Task: estimate the r2SCAN+U+rVV10 result for RuMoBr₆ in Pmm2.
Answer: unit cell volume (Z = 2) 448.3 Å³

Task: estimate the DFT (r2SCAN) result for ScW3N6 in P63/mcm.
Answer: volume of the conventional unit cell 238.6 Å³ and number of formula units Z 2

Task: estimate the DFT (r2SCAN) result for Sc₂Fe₃Ir in R3̄m.
Answer: unit-cell volume (hexagonal axes, 18 atoms) 274.9 Å³

Task: estimate the r2SCAN+rVV10 result for BaCu2ZnSe3 in P42/mmc.
Answer: volume of the unit cell (14 atoms) 320.7 Å³

Task: estimate the r2SCAN+rVV10 result for K₃VS₄ in I4̄3m.
Answer: unit cell volume (Z = 2) 433.1 Å³

Task: estimate the DFT (r2SCAN) result for Th₂Fe₂Sn₂C in C2/m.
Answer: unit cell volume (14 atoms) 291.1 Å³ and volume per atom 20.79 Å³

Q: What does r2SCAN+rVV10 give for BaMg₂P₂ in I4/mmm?
A: The volume of the unit cell (Z = 2) is 238.3 Å³.

Q: What does DFT-PBEsol give for ordered MgSe₀.₁₂₅Te₀.₈₇₅ in R3m?
A: The unit cell volume (hexagonal axes, 48 atoms) is 1557 Å³.

Task: estimate the DFT-PBEsol result for Mg₂Pb in P3̄m1.
Answer: volume of the conventional unit cell 74.69 Å³, number of atoms in the cell 3 and volume per atom 24.90 Å³

Task: estimate the DFT (r2SCAN) result for sulvanite-type Cu₃TaSe₄.
Answer: volume of the conventional unit cell 182.2 Å³, number of atoms in the cell 8 and volume per atom 22.77 Å³

Task: estimate the mBEEF result for In₄GaSb₄As in I4̄m2.
Answer: unit cell volume 648.2 Å³ and number of formula units Z 2

Q: What does DFT (r2SCAN) give for Al₄ZrHfO₁₀ in Amm2?
A: The cell volume is 353.7 Å³ and the number of formula units Z is 2.

Q: What does PBE+D3(BJ) give for ordered In₀.₅Ga₀.₅S in R3m?
A: The cell volume (hexagonal axes, 12 atoms) is 283.8 Å³.

Q: What does MACE-MPA-0 (machine-learned potential) give for hexagonal LaCl₃?
A: The cell volume V (Z = 2) is 218.8 Å³.

Q: What does GAM give for In₈GaSi in P1?
A: The unit-cell volume is 248.7 Å³ and the number of formula units Z is 1.

Q: What does DFT (r2SCAN) give for Pt2Ag3Au in P-3m1?
A: The unit cell volume is 196.8 Å³ and the number of atoms in the cell is 12.